Computed values

Formula	Symmetry	Case	Method	Remark	Result	observed
glassy Al0.54Ba0.25Si0.16Sr0.05O1.187N0.162	-	-	r2SCAN+rVV10	a learned potential made the glass; this method failed its lab check; its conductivities tend to be low	k_AF (T = 600 K) 0.822 W/m·K	-
calcium manganese chloride (CaMn3Cl8)	#166	temperature: 300 K	r2SCAN+U+rVV10	-	median mean free path Λ of thermal energy carriers 17 nm; median group speed of heat-conducting phonon modes 2.4 km s⁻¹; κ-weighted median phonon relaxation time 6.6 ps	-
CaHg2 intermetallic	#191	-	DFT (r2SCAN)	-	sum of the elastic compliance constants s11 and s12 at 0 K 7.03 1/TPa; S13 at 0 K -2.44 1/TPa; S33 at 0 K 20.1 1/TPa	-
Pb4Sn2STe5	#156	iodine substitutional on tellurium (site 3 of 5), 1 of 20 replaced	hybrid DFT (HSE06)	doubtful: it includes the strain energy of another functional's geometry	ΔE_sub 0.36 eV	-
C12H13NO4S	#2	-	r2SCAN+rVV10	-	convex hull distance ΔE_hull 230 meV atom⁻¹; cohesive energy of the solid 4.85 eV atom⁻¹; density 1.58 g/cm3	-
Nb2WZn intermetallic	#123	-	hybrid DFT (HSE06)	-	theoretical E_g 0.00 eV	-
Na3PO4	#121	-	DFT (PBEsol)	-	wavenumber of the lowest-lying optical phonon at the Brillouin zone centre (negative if imaginary) 129.2 cm^-1; ε_∞ (isotropic average) 2.294; long-wavelength index of refraction (isotropic average) 1.514; signed birefringence (n_ε − n_ω) 0.008	Na3PO4 (P-421c): refractive index 1.493 (at 589 nm, least principal value)
lithium indium osmium oxide (Li4InOsO6)	#5	-	DFT (r2SCAN)	-	splitting between the top valence band and the next same-spin band 0.08 eV	-
glassy Ge44Si22Se34	-	-	r2SCAN with HSE06's shift	a learned potential made the glass; this method failed a lab check: Tauc gap, between like materials	theoretical E_g (Tauc) 0.878 eV	-
calcium chromium vanadium oxide (Ca2CrVO6)	#14	-	r2SCANh	-	V/N 10.5 A^3/atom	-
CoNi2 intermetallic	#139	(001)-plane biaxial strain: +1%	DFT (PBEsol)	-	net magnetization 0.99 Bohr magnetons per atom	-
strontium rhodium silicide (Sr3Rh7Si2)	#166	-	DFT (r2SCAN)	-	ε_2 at 0.5 eV excluding the intraband (Drude) term 76; ε_2 at 0.75 eV excluding the intraband (Drude) term 75; ε_2 at 1 eV excluding the intraband (Drude) term 55; ε_2 at 1.25 eV excluding the intraband (Drude) term 39; ε_2 at 1.5 eV excluding the intraband (Drude) term 28; ε_2 at 2 eV excluding the intraband (Drude) term 17	-
CsRbCaCl4	I4mm	+2.4% biaxial strain in the (001) plane, other dimensions held	HSE06+BSE	-	E_b (lowest direct exciton) 1.114 eV; optical gap (lowest bright exciton) 5.159 eV; refractive index at λ = 589 nm from the Bethe–Salpeter equation 1.730	-
potassium silver magnesium bromide (K2AgMgBr5)	#36	-	r2SCAN+rVV10 shifted to the HSE06 gap	-	refractive index extrapolated to infinite wavelength 1.80; optical permittivity ε_opt 3.22; refractive index at 589 nm 1.83; static electronic birefringence 0.016; birefringence (λ = 589 nm) 0.019; Abbe value 32	-
Be2BPN4	#7	temperature: 300	Boltzmann equation in r2SCAN	-	average lattice thermal conductivity at 300 K (r2SCAN) 199.8 W/m·K; lattice contribution to the thermal conductivity along the least conducting axis at 300 K, calculated by solving the BTE with the r²SCAN functional 190.05 W/m·K; κ_L,max/κ_L,min at 300 K (r2SCAN, BTE) 1.11; average phonon linewidth-to-frequency ratio at 300 K from the Boltzmann transport equation with r2SCAN 0.11 %; r2SCAN BTE coherent share of κ_lat at 300 K 0.08 %	-
La2Cu4GaAl intermetallic	#164	-	DFT (r2SCAN)	-	lanthanum electric field gradient (V_zz) -10.1 ×10²¹ V/m²; La quadrupolar asymmetry parameter η_Q 0.00; size of the La NMR quadrupolar coupling C_Q 50.2 MHz; frequency of the uppermost La NQR line 10.8 MHz; gallium electric field gradient (V_zz) 4.10 ×10²¹ V/m²; Ga quadrupolar asymmetry parameter η_Q 0.00	-
Sr4SeS3(201) slab	#12	a half layer of Se termination above Sr	r2SCAN+rVV10	-	theoretical energy gap at the surface 2.18 eV	-
C3H19NNa2O12P2	#2	-	r2SCAN+rVV10	-	second-order elastic constant C44 17.3 GPa; second-order elastic constant C55 12.1 GPa; second-order elastic constant C66 16.6 GPa; second-order elastic constant C14 0.8 GPa; second-order elastic constant C15 0.1 GPa; second-order elastic constant C16 0.0 GPa	-
Cr5FeIr6	Immm	-	DFT (r2SCAN)	-	ω_p 3.76 eV; root mean square (RMS) electron velocity on the Fermi surface 2.82 ×10⁵ m/s; ρ_0λ product 10.8 ×10⁻¹⁶ Ω m²; lowest plasma frequency ω_p 3.14 eV; maximum plasma frequency 4.67 eV; resistivity–mean free path product along the best axis 7.24 ×10⁻¹⁶ Ω m²	-
C15b Laves phase CaMgNi4	-	-	DFT (r2SCAN)	-	DOS within ~0.2 eV of E_F 1.038 states/eV per atom	-
RbBF4	#62	-	DFT (r2SCAN)	-	static relative permittivity 4.9	-
Ba2MgGe2O7	#113	-	r2SCAN+U	-	theoretical E_g 4.41 eV	-
MoSi	P4/nmm	-	DFT (LDA)	without LO-TO splitting	ω_max(Γ) 384 cm^-1	-
SrNi2Pt3 intermetallic	#191	-	DFT (r2SCAN)	-	net magnetization 0.00 Bohr magnetons per atom	-